DFT results

Within PBEsol against the same mixture relaxed again, OsTm4NdTe4 (Cm) (compare: mixture) is found to have an E(compound) − E(competing-phase mixture) in PBEsol of 91 meV atom⁻¹.